DFT results

## TlIn2PaSe4 [P2/m]
r2SCAN+rVV10 results
states at the Fermi level: 0.38 per eV per atom

## barium palladium nitride Ba6PdN [C2/m]
r2SCAN+rVV10 results
plasma frequency: 1.60 eV
rms Fermi velocity: 2.60 ×10⁵ m/s
resistivity times mean free path: 54.7 ×10⁻¹⁶ Ω m²
lowest plasma frequency: 1.32 eV
highest plasma frequency: 1.84 eV
resistivity times mean free path along best axis: 41.7 ×10⁻¹⁶ Ω m²

## sodium samarium telluride NaSmTe2 [R-3m]
r2SCAN meta-GGA results
band edge's slope at 300 K (conduction edge at a fixed lattice): -0.13 meV/K
band edge's zero point shift (conduction edge at a fixed lattice): -34 meV
band edge's shift at 300 K (conduction edge at a fixed lattice): -60 meV

## Ag2Ga2TeS3 [C2]
GW (G0W0@r2SCAN) results
calculated least direct gap: 2.00 eV
quasiparticle weight at valence top: 0.77
quasiparticle weight at conduction bottom: 0.80
calculated band gap with spin-orbit coupling: 1.97 eV
calculated least direct gap with spin-orbit coupling: 1.97 eV